According to r2SCAN+rVV10 and r2SCAN, tellurite (TeO₂) has a ν of the strongest IR band of 558 cm⁻¹, an intensity of the strongest IR band of 621 km/mol, a combined IR intensity of all vibrational modes of 3030 km/mol and a highest polar LO phonon frequency of 773 cm⁻¹.

According to r2SCAN+rVV10 and r2SCAN, NaHoSe2 [R-3m] has a ν of the strongest IR band of 148 cm⁻¹, an intensity of the strongest IR band of 507 km/mol, a combined IR intensity of all vibrational modes of 877 km/mol and a highest polar LO phonon frequency of 227 cm⁻¹.

According to r2SCAN, Li7NbO6 [R3] has a ν of the strongest IR band of 304 cm⁻¹, an intensity of the strongest IR band of 2036 km/mol, a combined IR intensity of all vibrational modes of 10259 km/mol and a highest polar LO phonon frequency of 798 cm⁻¹.

At the r2SCAN level, cubic InAuZr [F-43m] shows a ν of the strongest IR band of 175 cm⁻¹, an intensity of the strongest IR band of 297 km/mol, a combined IR intensity of all vibrational modes of 345 km/mol and a highest polar LO phonon frequency of 185 cm⁻¹.

According to r2SCAN, tetragonal Ag₃SbS₄ [I-42m] has a ν of the strongest IR band of 334 cm⁻¹, an intensity of the strongest IR band of 707 km/mol, a combined IR intensity of all vibrational modes of 1622 km/mol and a highest polar LO phonon frequency of 355 cm⁻¹.

According to r2SCAN, TiRuAl2 [F-43m] has a ν of the strongest IR band of 192 cm⁻¹, an intensity of the strongest IR band of 3532 km/mol, a combined IR intensity of all vibrational modes of 3581 km/mol and a highest polar LO phonon frequency of 386 cm⁻¹.

According to r2SCAN and HSE06, tetragonal ULiN₂ [I4₁/amd] has a ν of the strongest IR band of 455 cm⁻¹, an intensity of the strongest IR band of 4785 km/mol, a combined IR intensity of all vibrational modes of 8206 km/mol and a highest polar LO phonon frequency of 747 cm⁻¹.

At the r2SCAN+U level, La2MgNiO6 [C2/m] shows a ν of the strongest IR band of 620 cm⁻¹, an intensity of the strongest IR band of 962 km/mol, a combined IR intensity of all vibrational modes of 7716 km/mol and a highest polar LO phonon frequency of 703 cm⁻¹.

At the r2SCAN level, monoclinic FeSbS [P2₁/c] shows a ν of the strongest IR band of 348 cm⁻¹, an intensity of the strongest IR band of 645 km/mol, a combined IR intensity of all vibrational modes of 2590 km/mol and a highest polar LO phonon frequency of 444 cm⁻¹.

At the r2SCAN level, SrAlSi5O2N7 [P1] shows a ν of the strongest IR band of 882 cm⁻¹, an intensity of the strongest IR band of 1708 km/mol, a combined IR intensity of all vibrational modes of 17601 km/mol and a highest polar LO phonon frequency of 1193 cm⁻¹.

At the r2SCAN+U and HSE06 level, rhombohedral PtNiSr₃O₆ [R-3c] shows a ν of the strongest IR band of 570 cm⁻¹, an intensity of the strongest IR band of 1509 km/mol, a combined IR intensity of all vibrational modes of 6056 km/mol and a highest polar LO phonon frequency of 648 cm⁻¹.

According to r2SCAN, beta-ZnC₂O₄ has a ν of the strongest IR band of 1619 cm⁻¹, an intensity of the strongest IR band of 2378 km/mol, a combined IR intensity of all vibrational modes of 3877 km/mol and a highest polar LO phonon frequency of 1761 cm⁻¹.

At the r2SCAN+rVV10 and r2SCAN level, orthorhombic Sb₄Se₃S₃ [Pmc2₁] shows a ν of the strongest IR band of 85 cm⁻¹, an intensity of the strongest IR band of 1937 km/mol, a combined IR intensity of all vibrational modes of 7415 km/mol and a highest polar LO phonon frequency of 312 cm⁻¹.

According to r2SCAN+U and HSE06, PdCrO4 [Cmmm] has a ν of the strongest IR band of 687 cm⁻¹, an intensity of the strongest IR band of 1913 km/mol, a combined IR intensity of all vibrational modes of 7618 km/mol and a highest polar LO phonon frequency of 819 cm⁻¹.

At the r2SCAN+U and HSE06 level, TiV7O12 [P1] shows a ν of the strongest IR band of 467 cm⁻¹, an intensity of the strongest IR band of 3375 km/mol, a combined IR intensity of all vibrational modes of 28988 km/mol and a highest polar LO phonon frequency of 728 cm⁻¹.

At the r2SCAN level, trigonal Cu₂BaGeS₄ [P3₁21] shows a ν of the strongest IR band of 386 cm⁻¹, an intensity of the strongest IR band of 314 km/mol, a combined IR intensity of all vibrational modes of 1783 km/mol and a highest polar LO phonon frequency of 401 cm⁻¹.

At the r2SCAN level, rhombohedral Ba₆SrZrB₆O₁₈ [R-3] shows a ν of the strongest IR band of 1134 cm⁻¹, an intensity of the strongest IR band of 7013 km/mol, a combined IR intensity of all vibrational modes of 26554 km/mol and a highest polar LO phonon frequency of 1346 cm⁻¹.

At the r2SCAN level, cubic RhBiS [P2₁3] shows a ν of the strongest IR band of 169 cm⁻¹, an intensity of the strongest IR band of 345 km/mol, a combined IR intensity of all vibrational modes of 723 km/mol and a highest polar LO phonon frequency of 312 cm⁻¹.

According to PBEsol+U, monoclinic RhLa₄O₇ [C2/m] has a ν of the strongest IR band of 270 cm⁻¹, an intensity of the strongest IR band of 2243 km/mol, a combined IR intensity of all vibrational modes of 11978 km/mol and a highest polar LO phonon frequency of 654 cm⁻¹.

At the r2SCAN+U and HSE06 level, monoclinic FeLi₃K₂O₄ [P2₁/c] shows a ν of the strongest IR band of 530 cm⁻¹, an intensity of the strongest IR band of 621 km/mol, a combined IR intensity of all vibrational modes of 4429 km/mol and a highest polar LO phonon frequency of 705 cm⁻¹.

At the r2SCAN and HSE06 level, monoclinic CuGeO₃ [P2₁/c] shows a ν of the strongest IR band of 546 cm⁻¹, an intensity of the strongest IR band of 708 km/mol, a combined IR intensity of all vibrational modes of 3134 km/mol and a highest polar LO phonon frequency of 816 cm⁻¹.